First-principles data

Calculations on monoclinic FePSe (P2$_{1}$/c) with r²SCAN + spin-orbit coupling (remark: The undoped crystal's own electrons and holes change the coefficient by 10 μV/K or more up to 10¹⁹ per cm³ at 900 K, and the second set's often at heavier doping and lower temperature too. Those values, of which some even have their sign reversed, hang on the gap, and on giving electrons and holes the same relaxation time. r2SCAN usually makes a gap too narrow) yield a undoped conductivity over relaxation time (best conducting, 600 K) of 0.00029 ×10¹⁸ per Ω m s, a undoped conductivity over relaxation time (best conducting, 900 K) of 0.022 ×10¹⁸ per Ω m s, a undoped conductivity over relaxation time (second, 600 K) of 0.00027 ×10¹⁸ per Ω m s, a undoped conductivity over relaxation time (second, 900 K) of 0.019 ×10¹⁸ per Ω m s, a undoped conductivity over relaxation time (third, 600 K) of 0.00018 ×10¹⁸ per Ω m s and a undoped conductivity over relaxation time (third, 900 K) of 0.013 ×10¹⁸ per Ω m s.

Calculations on monoclinic C$_{3}$Mo$_{2}$Zr$_{2}$ (C2/m) with r²SCAN yield a bulk modulus of 217 GPa.

With r²SCAN, we obtain for CaCoSi2 (Cmcm) a bulk modulus of 102 GPa.

With r²SCAN+rVV10 with HSE06 band edges, we obtain for Zn on Sb's site in Ba2ZnSb2 (Ibam) (in the growth that favours it most) a formation energy with Fermi level in mid gap of 1.76 eV.

With r²SCAN+rVV10, we obtain for CsHoSiS4 (P212121) (at 300 K) a cubic forces at classical thermal displacements percent of harmonic of 17, a four phonon percent of heat carrying phonons scattering of 10 and a tunnelling percent of conductivity of 10.

With r²SCAN, we obtain for Chevrel-phase PrMo₆S₈ a nearest neighbours (Mo–S) of 2.40 Å and a nearest neighbours (Pr–S) of 2.81 Å.

Calculations on Ni3Zn (I4/mmm) with r²SCAN yield a mean Bader charge (Ni) of -0.09 e and a mean Bader charge (Zn) of 0.28 e.

With HSE06 + spin-orbit coupling, we obtain for hole transport in orthorhombic AsZn a highest power factor over relaxation time (300 K) of 5.0 ×10¹⁰ W/(m K² s), a highest power factor over relaxation time (600 K) of 14 ×10¹⁰ W/(m K² s) and a highest power factor over relaxation time (900 K) of 25 ×10¹⁰ W/(m K² s).

With r²SCAN+rVV10, we obtain for triclinic C$_{8}$H$_{8}$NO$_{9}$Pr (P-1) a field gradient Vzz (N) of -3.47 ×10²¹ V/m², a field gradient's asymmetry (N) of 0.71, a quadrupole coupling size (N) of 1.71 MHz and a highest NQR line (N) of 1.59 MHz.

Calculations on tetragonal CoK$_{2}$NpO$_{6}$ (I4/mmm) with HSE06 yield a sizes of the largest moments within atomic spheres (Co) of 1.73 μB.

With r²SCAN+rVV10 shifted to the HSE06 gap, we obtain for monoclinic CuPaSe$_{4}$Tl$_{2}$ (P2/m) a calculated onset above band gap of 0.04 eV, an onset of direct absorption at 10 per μm of 1.49 eV, a direct absorption at 589 nm of 20 per μm and an efficiency of an ideal solar cell 0.5 μm thick by direct absorption of 25.2 %.

Calculations on trigonal N$_{3}$Sc$_{2}$Y (P-3m1) with r²SCAN shifted to the HSE06 gap yield a calculated onset above band gap of 0.86 eV, an onset of direct absorption at 10 per μm of 1.90 eV, a direct absorption at 589 nm of 16 per μm and an efficiency of an ideal solar cell 0.5 μm thick by direct absorption of 11.2 %.